Comparing methods with experiment: heat capacity at 300 K

marcasite-type OsP2 (Pnnm)
- calculated, LDA: 61.98 J/(K mol OsP2)
- calculated, PBEsol: 62.19 J/(K mol OsP2)
- expt.: 71.14 J/(mol K) (heat capacity, orthorhombic, 298 K)

Li2C2 (Immm)
- calculated, r2SCAN+rVV10, quasi-harmonic to first order, at constant pressure, with the electrons' part, if any: 77.2 J/(K mol Li2C2)
- expt.: 17 cal/(mol K) (heat capacity)

jacobsite (MnFe2O4)
- calculated, r2SCAN+U, quasi-harmonic to first order, at constant pressure, with the electrons' part, if any: 138.6 J/(K mol MnFe2O4)
- calculated, r2SCAN+U: 138.6 J/(K mol MnFe2O4)
- calculated, r2SCAN+U+rVV10, quasi-harmonic to first order, at constant pressure, with the electrons' part, if any: 137.9 J/(K mol MnFe2O4)
- expt.: 149.22 J/(mol K) (heat capacity, 298 K)

rhombohedral GeTe
- calculated, PBEsol: 49.44 J/(K mol GeTe)
- calculated, PBEsol, quasi-harmonic to first order, at constant pressure, with the electrons' part, if any: 49.4 J/(K mol GeTe)
- calculated, r2SCAN+rVV10: 49.4 J/(K mol GeTe)
- calculated, r2SCAN+rVV10, quasi-harmonic to first order, at constant pressure, with the electrons' part, if any: 49.2 J/(K mol GeTe)
- calculated, PET-OMAD-S (machine-learned potential): 49.22 J/(K mol GeTe)
- expt.: 51.88 J/(mol K) (heat capacity, 298 K)